Computed values

compound & symmetry & case & method & remark & result \\
\hline
Ru2Ir3Ag & P4/mmm & - & DFT-r2SCAN & - & formation enthalpy 0.1 eV/atom \\
kyawthuite (BiSbO4) & - & (100) facet, a half-occupied layer of Bi termination above O, from the bulk band edges & DFT-r2SCAN & - & surface electron affinity χ 2.2 eV \\
YCoRhSi2 & I-4m2 & - & DFT-r2SCAN & - & electric field gradient V_zz at Y -2.70 ×10²¹ V/m²; Y quadrupolar asymmetry parameter η_Q 0.00; electric field gradient V_zz at Co -3.28 ×10²¹ V/m²; Co quadrupolar asymmetry parameter η_Q 0.00; size of the Co NMR quadrupolar coupling C_Q 33.3 MHz; highest NQR transition frequency for Co 7.14 MHz \\
interface between La and HfO2 & - & - & r²SCAN with HSE06 band edges & a learned potential made the glass; doubtful & hole Schottky barrier 4.65 eV \\
Cs2DyCl5 & Pnma & - & r²SCAN and r²SCAN+rVV10 & has imaginary modes & highest polar longitudinal optical phonon frequency 300 cm⁻¹ \\
CdZnSn2As4 & I-4 & valence-band holes & r²SCAN + spin-orbit coupling & The undoped crystal's own electrons and holes change the coefficient by 10 μV/K or more up to 10¹⁸ per cm³ at 300 K, up to 10¹⁹ at 600 K and up to 10²⁰ at 900 K, and the second set's often at heavier doping and lower temperature too. Those values, of which some even have their sign reversed, hang on the gap, and on giving electrons and holes the same relaxation time. r2SCAN usually makes a gap too narrow. HSE06 gives these bands a gap of 0.45 eV & maximum S²σ/τ at 300 K 8.7 ×10¹⁰ W/(m K² s); maximum S²σ/τ at 600 K 30 ×10¹⁰ W/(m K² s); maximum S²σ/τ at 900 K 57 ×10¹⁰ W/(m K² s) \\
VFe2 & Immm & - & DFT-PBEsol & doubtful & V/N 11 Å³ per atom \\
SrCuTeF & P4/nmm & native F interstitial (F_i), growth conditions most conducive to defect formation & r²SCAN with HSE06 band edges & - & defect formation energy with E_F halfway between the VBM and CBM 1.62 eV \\